PBEsol run on VSe2 (space group P-3m1) finished: conventional cell volume = 57.42 Å³, number of atoms in the cell = 3
AM05 run on Ba₄SrPbN₂Bi₂ (space group No. 65) finished: volume of the unit cell = 624.2 Å³, number of atoms in the cell = 20, volume per atom = 31.21 Å³
r2SCAN run on TiSn(PO₄)₂ (space group No. 11) finished: unit cell volume (Z = 2) = 322.6 Å³
r2SCAN run on LaErAl₄ (space group No. 166) finished: conventional cell volume (hexagonal axes, Z = 6) = 753.8 Å³
PET-OMATPES (a learned potential that was trained on r2SCAN), at its own relaxed structure and not DFT's run on CdSb (cadmium antimonide) (space group No. 61) finished: conventional cell volume (Z = 8) = 471.2 Å³, volume per atom = 29.45 Å³
PBEsol run on Ga₄Al₂N₃P₃ (space group No. 21) finished: cell volume V (24 atoms) = 364.3 Å³, volume per atom = 15.18 Å³
PBEsol run on KSnSb (space group P63mc) finished: unit cell volume (6 atoms) = 215.2 Å³
r2SCAN run on Bi₂InSe₄I (space group No. 160) finished: volume of the conventional unit cell (hexagonal axes) = 787.9 Å³, number of atoms in the cell = 24
r2SCAN+SOC run on ordered Hf₀.₅ZrTi₀.₅N (space group No. 6) finished: unit-cell volume (6 atoms) = 89.79 Å³
LDA run on ordered Mg₀.₅Zn₀.₅Cl₂ (space group No. 7) finished: conventional cell volume (12 atoms) = 276.4 Å³
PBE+D3 run on EuCd₂P₂ (space group No. 164) finished: cell volume (Z = 1) = 111.0 Å³
r2SCAN run on ScGa₆Al (space group No. 123) finished: unit cell volume = 136.8 Å³, number of atoms in the cell = 8, volume per atom = 17.10 Å³
PET-MAD-S 1.6 (machine-learned potential) run on Au2ClI (space group P3m1) finished: volume of the unit cell = 120.5 Å³, number of atoms in the cell = 4
LDA run on CuZnGaSe₃ (space group No. 8) finished: unit-cell volume (12 atoms) = 254.0 Å³
HSE06+D3(BJ) run on ordered InSe₀.₂₅S₀.₇₅ (space group No. 8) finished: cell volume V = 419.1 Å³, number of atoms in the cell = 16
rev-vdW-DF2 run on VReMoO₈ (space group No. 156) finished: cell volume (Z = 1) = 166.3 Å³